First-principles data

- BaLi4 [P63/mmc, no. 194]: DFT (r2SCAN) energy above the convex hull 0.0 meV per atom, atomization energy per atom 1.67 eV per atom, N(EF) 0.62 per eV per atom, γ_bare 7.30 mJ/(mol K²), density ρ 1.78 g/cc
- Na4MgS6C6N6 [P-31c, no. 163]: DFT (r2SCAN) vibrational contribution to the entropy at 50 K 78 J/(mol K), vibrational contribution to the entropy at 100 K 221 J/(mol K), vibrational contribution to the entropy at 200 K 448 J/(mol K), vibrational contribution to the entropy at 298 K 612 J/(mol K), vibrational contribution to the entropy at 600 K 941 J/(mol K), vibrational contribution to the entropy at 1000 K 1208 J/(mol K)
- WCrN2 [Pmm2, no. 25]: DFT (r2SCAN) lowest optical phonon frequency at Γ (imaginary shown as negative) 146.8 cm-1, mean linear thermal expansivity at 300 K 7.816 ppm/K, Gruneisen gamma at 300 K 2.488, heat capacity at 300 K under constant pressure 79.40 J/(mol K), entropy at 298.15 K 73.84 J/(mol K)
- La2MnPt7P3 [I-4m2]: DFT (r2SCAN) energy above the convex hull 0.0 meV per atom, atomization energy per atom 5.78 eV per atom, N(EF) 0.40 per eV per atom, γ_bare 12.1 mJ/(mol K²), density ρ 12.95 g/cc, formation energy with SOC -1.056 eV per atom
- Mo2Sc3Si3 [P63/mcm, no. 193]: DFT (r2SCAN) energy above the convex hull 21 meV per atom, atomization energy per atom 5.37 eV per atom, N(EF) 0.46 per eV per atom, γ_bare 8.56 mJ/(mol K²), density ρ 5.07 g/cc
- L12 Ir3Ti: PET-OMAD-S (machine-learned potential) lowest optical phonon frequency at Γ (imaginary shown as negative) 130.9 cm-1, mean linear thermal expansivity at 300 K 7.787 ppm/K, Gruneisen gamma at 300 K 2.473, heat capacity at 300 K under constant pressure 96.12 J/(mol K), entropy at 298.15 K 131.84 J/(mol K)
- Sn2La6AsSe3 [C2/m, no. 12]: r2SCAN+rVV10 energy above the convex hull 30 meV per atom, atomization energy per atom 5.38 eV per atom, N(EF) 0.26 per eV per atom, γ_bare 7.3 mJ/(mol K²), density ρ 6.18 g/cc, formation energy with SOC -1.755 eV per atom
- V2AlN [P63/mmc]: DFT (r2SCAN) atomization energy per atom 5.33 eV per atom, N(EF) 0.50 per eV per atom, γ_bare 4.72 mJ/(mol K²), density ρ 5.08 g/cc
- MoW [Cmmm, no. 65]: DFT (r2SCAN) heat capacity at constant volume (50 K) 9.8 J/(mol K), heat capacity at constant volume (100 K) 29.4 J/(mol K), heat capacity at constant volume (200 K) 43.2 J/(mol K), heat capacity at constant volume (298 K) 46.6 J/(mol K), heat capacity at constant volume (600 K) 49.0 J/(mol K), heat capacity at constant volume (1000 K) 49.6 J/(mol K)
- Ga3Ti5(101) surface [I4/mcm, no. 140], 4.4 Å film: PBEsol+DMFT Sommerfeld coefficient 43.576 mJ/(mol K²)
- SnZnCo2 [Fm-3m, no. 225], +1.6% biaxial strain in the (110) plane: PBEsol+DMFT Sommerfeld coefficient 14.680 mJ/(mol K²)
- Ni12MgB5 [Immm, no. 71]: DFT (r2SCAN) energy above the convex hull 95 meV per atom, atomization energy per atom 5.12 eV per atom, N(EF) 0.43 per eV per atom, γ_bare 18.2 mJ/(mol K²), density ρ 7.79 g/cc
- ZnFe [Pmma, no. 51]: DFT (r2SCAN) energy above the convex hull 18 meV per atom, atomization energy per atom 3.07 eV per atom, N(EF) 0.41 per eV per atom, γ_bare 1.92 mJ/(mol K²), density ρ 7.98 g/cc
- Ca2Pt3O8 [C2/m]: DFT (r2SCAN) vibrational contribution to the entropy at 50 K 17 J/(mol K), vibrational contribution to the entropy at 100 K 57 J/(mol K), vibrational contribution to the entropy at 200 K 152 J/(mol K), vibrational contribution to the entropy at 298 K 238 J/(mol K), vibrational contribution to the entropy at 600 K 430 J/(mol K), vibrational contribution to the entropy at 1000 K 588 J/(mol K)
- Ti2MgO4 [Cmcm, no. 63]: PBEsol+DMFT Sommerfeld coefficient 9.037 mJ/(mol K²)
- AlMnAu2 [P4/mmm, no. 123]: DFT (r2SCAN) energy above the convex hull 14 meV per atom, atomization energy per atom 3.79 eV per atom, N(EF) 0.28 per eV per atom, γ_bare 2.68 mJ/(mol K²), density ρ 12.26 g/cc, formation energy with SOC -0.392 eV per atom
- Al3Ti6CN2 [C2/m, no. 12]: PBEsol+DMFT Sommerfeld coefficient 18.22 mJ/(mol K²)
- SnFe2Ba3O9 [P-3m1, no. 164]: r2SCAN+U energy above the convex hull 51 meV per atom, N(EF) 0.18 per eV per atom, γ_bare 6.5 mJ/(mol K²), density ρ 6.69 g/cc, formation energy with SOC -2.270 eV per atom
- AuAl in which gallium replaces 6 of 12 aluminum atoms: DFT (r2SCAN) excess volume relative to the pure elements -0.324 %, formation energy -0.312 eV/atom, signed distance to the convex hull of competing phases (negative if stable) -0.00078 eV/atom
- In2Ag6Mg3 [C2/m, no. 12]: DFT (r2SCAN) energy above the convex hull 64 meV per atom, atomization energy per atom 2.56 eV per atom, N(EF) 0.29 per eV per atom, γ_bare 7.5 mJ/(mol K²), density ρ 7.49 g/cc
- Tl2Cd3Sb3 [C2/m, no. 12]: r2SCAN+rVV10 vibrational contribution to the entropy at 50 K 115.2 J/(mol K), vibrational contribution to the entropy at 100 K 222.4 J/(mol K), vibrational contribution to the entropy at 200 K 350.4 J/(mol K), vibrational contribution to the entropy at 298 K 428.0 J/(mol K), vibrational contribution to the entropy at 600 K 566.4 J/(mol K), vibrational contribution to the entropy at 1000 K 668.0 J/(mol K)
- CuMg4La5 [P4/mmm, no. 123]: DFT (r2SCAN) energy above the convex hull 20 meV per atom, atomization energy per atom 3.15 eV per atom, N(EF) 0.92 per eV per atom, γ_bare 21.6 mJ/(mol K²), density ρ 4.74 g/cc
- Ga4PN3 [Cm]: DFT (r2SCAN) mean linear thermal expansivity at 300 K 4.614 ppm/K, Gruneisen gamma at 300 K 0.864, heat capacity at 300 K under constant pressure 154.08 J/(mol K), entropy at 298.15 K 154.32 J/(mol K)
- Ti2HfC [Cmmm, no. 65]: PBEsol+DMFT Sommerfeld coefficient 8.412 mJ/(mol K²)